Calculated properties

formula  symmetry  functional  result
Ca6Zn2O  P21/c  r2SCAN meta-GGA  G-modulus 13.1 GPa; modulus of elasticity in tension 34.0 GPa; Poisson's ratio 0.30; crystal density 2.61 g/cm^3; bulk modulus under hydrostatic loading 26.3 GPa; universal anisotropic index 1.5
Zr₂RuGa₃  P6₃/mmc, #194  r2SCAN meta-GGA  G-modulus 88 GPa; modulus of elasticity in tension 221 GPa
BaRhSn5  P4/mmm  r2SCAN meta-GGA  G-modulus 35.0 GPa; modulus of elasticity in tension 88.0 GPa; Poisson's ratio 0.26; crystal density 7.55 g/cm^3; bulk modulus under hydrostatic loading 60.4 GPa; universal anisotropic index 0.06
Mg₄RhIrGe₂  P6̄m2, #187  r2SCAN meta-GGA  G-modulus 60.6 GPa; modulus of elasticity in tension 152 GPa; Poisson's ratio 0.26; crystal density 6.45 g/cm^3; bulk modulus under hydrostatic loading 97.3 GPa; universal anisotropic index 0.28
Sc₂Ti₂BiSb  I4mm, #107  r2SCAN meta-GGA  G-modulus 44.3 GPa; modulus of elasticity in tension 112 GPa; Poisson's ratio 0.26; crystal density 6.51 g/cm^3; bulk modulus under hydrostatic loading 76.8 GPa; universal anisotropic index 0.77
V₃MoO₆  Pna2₁, #33  r²SCAN+U  G-modulus 55 GPa; modulus of elasticity in tension 148 GPa
BaNiAl₄  Pmma, #51  r2SCAN meta-GGA  G-modulus 43.5 GPa; modulus of elasticity in tension 104 GPa; Poisson's ratio 0.19; crystal density 4.05 g/cm^3; bulk modulus under hydrostatic loading 53.6 GPa; universal anisotropic index 0.69
Zr₂Co  I4/mcm, #140  r2SCAN meta-GGA  G-modulus 28.5 GPa; modulus of elasticity in tension 78.6 GPa